Simulation summary

## BiSbSTe2 (No. 12), nanosheet, thickness of 2 layers
PBE+D3(BJ) results
cleavage energy: 0.43 J/m2

## Sn2GeSSe5 (Cm), sheet, 2 layers
PBE+D3(BJ) results
cleavage energy: 0.39 J/m2

## WMoO6 (Pmn21), sheet, 1 layer
r2SCAN+rVV10 results
cleavage energy: 0.42 J/m2

## BiTeI (bismuth telluroiodide) (No. 156), nanosheet, thickness of 3 layers
DFT (LDA) results
cleavage energy: 0.23 J/m2